Simulation summary

At the r2SCAN+rVV10 level, C15H10N2O2S (No. 9) shows a ⟨q_Bader⟩(C) of 0.23 e, a ⟨q_Bader⟩(H) of 0.12 e, a ⟨q_Bader⟩(O) of -1.17 e, a ⟨q_Bader⟩(N) of -1.29 e and a ⟨q_Bader⟩(S) of 0.25 e.
According to r2SCAN+U, Sr3LaMn4O12 (Im-3m) has a ⟨q_Bader⟩(Sr) of 1.63 e, a ⟨q_Bader⟩(La) of 2.17 e, a ⟨q_Bader⟩(Mn) of 1.97 e and a ⟨q_Bader⟩(O) of -1.24 e.
According to r2SCAN, BaPdAgSn2 intermetallic (No. 119) has a ⟨q_Bader⟩(Ba) of 1.30 e, a ⟨q_Bader⟩(Pd) of -0.71 e, a ⟨q_Bader⟩(Ag) of -0.42 e and a ⟨q_Bader⟩(Sn) of -0.09 e.
According to r2SCAN+U, the barium titanium niobium oxide Ba4TiNb3O12 (No. 229) has a ⟨q_Bader⟩(Ba) of 1.57 e, a ⟨q_Bader⟩(Ti) of 2.21 e, a ⟨q_Bader⟩(Nb) of 2.53 e and a ⟨q_Bader⟩(O) of -1.34 e.
At the r2SCAN level, π-phase Cr3Ni2N shows a ⟨q_Bader⟩(Cr) of 0.91 e, a ⟨q_Bader⟩(Ni) of -0.57 e and a ⟨q_Bader⟩(N) of -1.60 e.
At the r2SCAN+U level, RbBaPuO4 (I4mm) shows a ⟨q_Bader⟩(Rb) of 0.83 e, a ⟨q_Bader⟩(Ba) of 1.59 e, a ⟨q_Bader⟩(Pu) of 2.54 e and a ⟨q_Bader⟩(O) of -1.24 e.
According to r2SCAN, the sodium lithium neptunium nitride Na4LiNp3N8 (No. 166) has a ⟨q_Bader⟩(Na) of 0.85 e, a ⟨q_Bader⟩(Li) of 0.90 e, a ⟨q_Bader⟩(Np) of 2.31 e and a ⟨q_Bader⟩(N) of -1.40 e.
According to r2SCAN, the scandium hafnium zirconium nitride ScHfZr2N (No. 123) has a ⟨q_Bader⟩(Sc) of 1.20 e, a ⟨q_Bader⟩(Hf) of 0.09 e, a ⟨q_Bader⟩(Zr) of 0.45 e and a ⟨q_Bader⟩(N) of -2.19 e.
At the r2SCAN level, Zr(SeO4)2 (No. 62) shows a ⟨q_Bader⟩(Zr) of 2.83 e, a ⟨q_Bader⟩(Se) of 3.09 e and a ⟨q_Bader⟩(O) of -1.13 e.
According to r2SCAN, the barium neodymium zinc oxide BaNd2ZnO5 (No. 140) has a ⟨q_Bader⟩(Ba) of 1.55 e, a ⟨q_Bader⟩(Nd) of 2.14 e, a ⟨q_Bader⟩(Zn) of 1.20 e and a ⟨q_Bader⟩(O) of -1.40 e.
At the r2SCAN+rVV10 level, Nb2AsS10 (No. 18) shows a ⟨q_Bader⟩(Nb) of 1.71 e, a ⟨q_Bader⟩(As) of 1.13 e and a ⟨q_Bader⟩(S) of -0.46 e.
According to r2SCAN+rVV10, C20H24N4O8 (No. 2) has a ⟨q_Bader⟩(C) of 0.49 e, a ⟨q_Bader⟩(H) of 0.23 e, a ⟨q_Bader⟩(O) of -1.26 e and a ⟨q_Bader⟩(N) of -1.36 e.